{"formula": "tetragonal Al2MgGeAs4", "sg": "#121", "xc": "r2SCAN meta-GGA", "net magnetisation per formula unit [μB]": 0.00}
{"formula": "tetragonal MnLaGe", "sg": "#129", "xc": "HSE06 hybrid DFT", "remark": "other calculations of this phase find no net moment", "net magnetisation per formula unit [μB]": 3.93}